First-principles data

CaAl2P2 [P63/mmc, #194] by self-consistent phonons (a learned potential corrected by r2SCAN, on DFT's structure as the potential relaxed it when warm) -> vibrational free energy at room temperature from SCPH with an r2SCAN-corrected potential 14.1 meV atom⁻¹, SCPH atomic volume at room temperature using an r2SCAN-corrected potential 21.55 Å³/atom, SCPH anharmonicity parameter σ at room temperature with an interatomic potential corrected to the r2SCAN level 0.188